Calculated properties

## In2GaAs2Sb [P1]
CAM-B3LYP results
volume of the unit cell: 169.8 Å³
number of atoms in the cell: 6